Simulation summary

We ran r2SCAN+rVV10 on rhombohedral NpSc$_3$Cs$_3$S$_8$ (space group R$\bar{3}$m, rhombohedral) and found that its mean Bader basin volume (Cs) is 34.8 Å³, its mean Bader basin volume (Sc) is 10.3 Å³, its mean Bader basin volume (Np) is 18.8 Å³ and its mean Bader basin volume (S) is 30.9 Å³.
We ran HSE on monoclinic Sb$_2$AsS$_2$ (space group C2/m, monoclinic) and found that its calculated layer band gap is 1.57 eV.
We ran r²SCAN on Ca4Au3Ge (space group Pmm2) and found that its absorption of a small sphere in water (400 to 700 nm) is 29 μm²/μm³ and its absorption of a small sphere in water (700 to 1350 nm) is 7.5 μm²/μm³.
When TiN/InGaP$_2$ (001) is calculated with r2SCAN with HSE06 band edges (remark: this method failed a lab check: a barrier's change between two contacts on one III–V crystal; this method failed a lab check: a barrier's change between two nitrides or other such compounds on Si or Ge), the electron barrier is 1.06 eV and the hole barrier is 0.677 eV.